First-principles data

With DFT-HSE06, we obtain for CsGaTe2 [I-42d] a volume of the conventional unit cell of 647.8 Å³, a number of formula units Z of 4 and a volume per atom of 40.49 Å³.
With SevenNet-l3i5 (machine-learned potential), we obtain for C11b molybdenum digermanide a conventional cell volume (Z = 2) of 92.56 Å³.
With DFT-PBE, we obtain for Mg$_5$SSe$_3$Te [Imm2] a volume of the conventional unit cell (20 atoms) of 549.5 Å³.
With DFT-r2SCAN, we obtain for 15R-zinc(II) sulfide a volume of the conventional unit cell (hexagonal axes) of 586.5 Å³, a number of atoms in the cell of 30 and a volume per atom of 19.55 Å³.
Calculations on Cu$_4$Pd$_5$Ti [P4/mmm] with DFT-r2SCAN yield a volume of the conventional unit cell (10 atoms) of 136.9 Å³.
With PET-MAD-S 1.6+D3(BJ) (machine-learned potential), we obtain for ZnAgCl$_3$ [Cmc2$_1$] a unit cell volume of 475.9 Å³, a number of formula units Z of 4 and a volume per atom of 23.79 Å³.
Calculations on Ir$_5$Ti$_2$Hf [Cmmm] with OFR2 yield a cell volume of 241.3 Å³ and a number of formula units Z of 2.
Calculations on Ni$_5$SiSe$_2$ [I4/mmm] with r2SCAN+rVV10 yield a unit cell volume (Z = 2) of 222.8 Å³ and a volume per atom of 13.93 Å³.
Calculations on Cu$_2$La [P6/mmm] with DFT-PBEsol yield a unit cell volume (Z = 1) of 59.25 Å³.
Calculations on SiGe [Cm] with GFN1-xTB (tight binding) yield a volume of the conventional unit cell of 461.5 Å³ and a number of formula units Z of 10.
Calculations on Hf7TiTa4Fe4 [C2/m] with DFT-PBEsol (remark: doubtful: it relaxed to a cell whose proportions differ from the given one's by over 8%) yield a unit cell volume of 541.5 Å³, a number of formula units Z of 2 and a volume per atom of 16.92 Å³.
Calculations on BaCd2Sb2 [P-3m1] with DFT-PBE yield a cell volume V of 166.6 Å³ and a number of formula units Z of 1.
Calculations on CsCl-type AuSc with DFT-r2SCAN yield a unit cell volume of 38.76 Å³ and a number of formula units Z of 1.
With DFT-r2SCAN, we obtain for Al$_6$Ni$_5$O$_{14}$ [Cmmm] a volume of the unit cell of 936.0 Å³ and a number of formula units Z of 4.
Calculations on VMnN$_2$ [R-3m] with SevenNet-l3i5 (machine-learned potential) yield a volume of the unit cell (hexagonal axes) of 105.0 Å³ and a number of atoms in the cell of 12.
Calculations on Mg$_4$NaSb$_3$ [R-3m] with DFT-PBEsol yield a unit cell volume (hexagonal axes, 24 atoms) of 666.2 Å³.